{"compound": "ZnAlGe2As4", "space_group": "Fmm2", "method": "r2SCAN meta-GGA", "shear modulus of elasticity [GPa]": 32.5, "Young's modulus E [GPa]": 83.0, "lateral contraction ratio ν": 0.28, "density [g/cm^3]": 4.82, "bulk modulus −V(∂P/∂V) [GPa]": 59.2, "Ranganathan–Ostoja-Starzewski anisotropy index": 0.72}